Calculated properties

When Rb3NiO2 (P41212) is calculated with PBEsol+DMFT at 600 K, paramagnetic, the largest single-axis instantaneous local moment from dynamical mean-field theory is 1.19 μB, the DMFT long-time local moment along one axis in the paramagnetic state, maximum over sites is 1.00 μB and the paramagnetic DFT+DMFT gap is 2.5 eV.
We ran PBEsol+DMFT at 600 K, paramagnetic on KBa2RuNb2O9 (P-3m1) and found that its largest single-axis instantaneous local moment from dynamical mean-field theory is 1.40 μB, its DMFT long-time local moment along one axis in the paramagnetic state, maximum over sites is 0.85 μB and its band gap of the paramagnetic state from DMFT is 0.0 eV.